| Crystal | Symmetry | Case | Theory | Remark | Static dielectric constant | experimental value |
|---|---|---|---|---|---|---|
| Na₂S₅ | Pnma | - | r²SCAN | - | 6.3 | - |
| BiAg₃Rb₂KSb | R3m | - | GGA-PBEsol | - | 15.6 | - |
| Sr3La4O9 | R3 | - | r²SCAN | - | 36.4 | - |
| C₂₀H₁₀CoN₁₂ | P-1 | - | r2SCAN+rVV10 and HSE06 | - | 3.6 | - |
| IrPbCsH₆ | P3m1 | - | r²SCAN | - | 18.3 | - |
| Bi₂HoO₄Br | P4/mmm | - | r²SCAN | - | 23.4 | - |
| orpiment (As₂S₃) | P2₁/c | - | r2SCAN and r2SCAN+rVV10 | - | 9.4 | static permittivity 9.7 |
| Cs2Ag2TiS4 | P42/mcm | - | r2SCAN and r2SCAN+rVV10 | - | 7.5 | - |
| BiTeO4 | Cc | - | r²SCAN | - | 34.3 | BiTeO4 (phase not stated): static permittivity 39 (ceramic, microwave frequency, sintered in oxygen) |
| BaSr₂P₂O₈ | R-3m | - | r²SCAN | - | 12.5 | - |
| Zn2InSbO6 | R3 | - | r²SCAN | - | 15.6 | - |
| PbCs₂Cl₂At₂ | I4/mmm | ε_[110] = -2%, uniaxial | GGA-PBEsol | - | 11.2 | - |
| RbGeI₃ | P2₁2₁2₁ | - | r2SCAN and r2SCAN+rVV10 | - | 24.1 | - |
| HfSi | F-43m | - | HSE06+D3 | - | 23.8 | - |
| IrNi₂ZnO₆ | R3 | - | r2SCAN+U and HSE06 | - | 22.1 | - |
| Ca₃AlGa₂Si₂NbO₁₄ | C2 | uniaxially strained by +1% along [100], zero transverse strain | GGA-PBEsol | - | 26.9 | - |
| bixbyite In₂O₃ | Ia-3 | - | r²SCAN | - | 10.5 | - |
| Bi₂CaO₆ | P-31m | - | r²SCAN | - | 11.2 | - |
| AlAgGeSe₄ | I-4 | - | r2SCAN and r2SCAN+rVV10 | - | 9.4 | - |
| TaCrBa₂O₆ | Fm-3m | - | r2SCAN+U and HSE06 | - | 22.1 | - |
| K₂H₆SiO₆ | R-3 | - | GGA-PBEsol | - | 6.5 | - |
| Al₃Li₅B₂Te₁₀ | I-4 | - | B3LYP | - | 7.9 | - |
| Cu₂SrBaS₂F₂ | P4mm | - | r²SCAN | - | 13.0 | - |
| Au₂BaGeSe₃S | P1 | - | r2SCAN and r2SCAN+rVV10 | - | 12.7 | - |
| AuK₃Ge₄ | Pmmn | - | r²SCAN | - | 12.9 | - |
| orthorhombic ZnCu₂SiS₄ | - | -0.75% isotropic strain within the (001) plane | GGA-PBEsol | - | 9.6 | - |
| CoI₂O₆ | P2₁ | - | r2SCAN and HSE06 | - | 7.5 | - |
| ZrCs₂F₆ | P-3m1 | - | r²SCAN | - | 7.5 | - |
| AlAcLi₂Se₃S | Cm | - | r²SCAN | - | 12.7 | - |
| KPO₂NH | R-3 | - | r²SCAN | - | 5.7 | - |
| K2ZnO2 | Ibam | - | GGA-PBEsol | - | 14.7 | - |
| CuAuCs₄As₂ | C2/m | - | GGA-PBEsol | doubtful | 14.1 | - |